First-principles data

r2SCAN meta-GGA predicts that half-Heusler DyNiSb has a total (electronic + ionic) dielectric constant of 19.8. r2SCAN meta-GGA predicts that the lanthanum vanadium oxide LaV₃O₉ (No. 11) has a La 5d orbital occupancy per atom of 1.0, an occupied La 5d band centre relative to the VBM of -2.82 eV, a La 4f orbital occupancy per atom of 0.2, an occupied La 4f band centre relative to the VBM of -1.86 eV, a V 3d orbital occupancy per atom of 2.9 and an occupied V 3d band centre relative to the VBM of -3.14 eV.